* K4BiH (Cmcm): r2SCAN+rVV10 V_zz(Bi) -10.9 ×10²¹ V/m², electric field gradient asymmetry η at the bismuth nucleus 0.13, magnitude of the Bi quadrupole coupling constant 111 MHz, Bi NQR frequency ν_NQR (highest line) 18.6 MHz, V_zz(H) -0.108 ×10²¹ V/m², electric field gradient asymmetry η at the hydrogen nucleus 0.28
* NbFe6Ge6 (P6/mmm): r2SCAN V_zz(Nb) -4.74 ×10²¹ V/m², electric field gradient asymmetry η at the niobium nucleus 0.00, magnitude of the Nb quadrupole coupling constant 36.7 MHz, Nb NQR frequency ν_NQR (highest line) 6.11 MHz, V_zz(Fe) -3.83 ×10²¹ V/m², electric field gradient asymmetry η at the iron nucleus 0.40
* La3YAl8 (P3m1): r2SCAN V_zz(Y) -0.20 ×10²¹ V/m², electric field gradient asymmetry η at the yttrium nucleus 0.00
* MgNbRh2 (I4/mmm): r2SCAN V_zz(Mg) -0.11 ×10²¹ V/m², electric field gradient asymmetry η at the magnesium nucleus 0.00, magnitude of the Mg quadrupole coupling constant 0.514 MHz, Mg NQR frequency ν_NQR (highest line) 0.154 MHz, V_zz(Nb) -1.24 ×10²¹ V/m², electric field gradient asymmetry η at the niobium nucleus 0.00